Computed values

zinc-blende CdSe in F-43m by rev-vdW-DF2 -> volume of the unit cell 233.0 Å³, number of atoms in the cell 8
In4GeSb2S in #42 by DFT (PBEsol) -> volume of the unit cell (Z = 4) 992.5 Å³, volume per atom 31.02 Å³
Li4NCl in #166 by PET-OMat-S+D3(BJ) (machine-learned potential) -> volume of the unit cell (hexagonal axes) 211.4 Å³, number of formula units Z 3
Al2Ba2O5 in #12 by DFT (r2SCAN) -> volume of the unit cell 293.2 Å³, number of atoms in the cell 18
CdMgSe2 in #123 by BEEF-vdW -> volume of the unit cell (4 atoms) 91.58 Å³, volume per atom 22.90 Å³
UAsSe in #129 by DFT (PBEsol) -> volume of the unit cell (Z = 2) 125.4 Å³
rutile-type silica by DFT (PBEsol) -> volume of the unit cell 47.73 Å³, number of formula units Z 2
2H-tantalum ditelluride by vdW-DF2 -> volume of the unit cell 189.1 Å³, number of formula units Z 2, volume per atom 31.52 Å³
Pd2TeSe2S in P21 by DFT (PBEsol) -> volume of the unit cell 251.7 Å³, number of formula units Z 2
cupric oxide in #186 by rev-vdW-DF2 -> volume of the unit cell 45.32 Å³, number of atoms in the cell 4, volume per atom 11.33 Å³
InCu2S3 in #9 by r2SCAN+rVV10 -> volume of the unit cell 469.2 Å³, number of atoms in the cell 24
TiY3O in #221 by DFT (PBEsol) -> volume of the unit cell 105.0 Å³, number of atoms in the cell 5
BaSrTlTaO6 in F-43m by hybrid DFT (HSE06) -> volume of the unit cell 582.7 Å³, number of formula units Z 4, volume per atom 14.57 Å³
CdRuFe2 in #225 by DFT (PBEsol) -> volume of the unit cell 222.5 Å³, number of atoms in the cell 16, volume per atom 13.91 Å³
RhPtAl2 in C2/m by PW91 -> volume of the unit cell 118.9 Å³, number of formula units Z 2
LiCsSeO4 in #216 by hybrid DFT (HSE06) -> volume of the unit cell 544.1 Å³, number of atoms in the cell 28, volume per atom 19.43 Å³
Ga2Al2BAs5 in R3m by r2SCAN+rVV10 -> volume of the unit cell (hexagonal axes) 626.2 Å³, number of atoms in the cell 30
α-iron orthosilicate by vdW-DF-cx -> volume of the unit cell (28 atoms) 294.3 Å³
AlAu in #221 by MS1 -> volume of the unit cell (Z = 1) 31.66 Å³, volume per atom 15.83 Å³
MgPbTi2O6 in I4mm by PBE+U -> volume of the unit cell (Z = 2) 275.9 Å³
Ta2Ti in #139 by DFT (r2SCAN) -> volume of the unit cell (6 atoms) 106.5 Å³, volume per atom 17.75 Å³
WMo3V6 in #38 by PET-OMAD-S (machine-learned potential) -> volume of the unit cell 277.0 Å³, number of formula units Z 2
aluminum tantalate in #12 by PET-MAD-S 1.6 (machine-learned potential) -> volume of the unit cell (24 atoms) 281.9 Å³
YbRa2B6O12 in #148 by DFT (r2SCAN) -> volume of the unit cell (hexagonal axes, Z = 3) 819.6 Å³